First-principles data

[r2SCAN] MnPd5Ag2 in I4/mmm, #139: d(log moment)/d(log volume) = 0.29, bulk modulus −V(∂P/∂V) = 149 GPa
[r2SCAN] La2CuSbS5 in Ima2, #46: elastic constant C44 = 35.0 GPa, elastic constant C55 = 42.3 GPa, elastic constant C66 = 46.2 GPa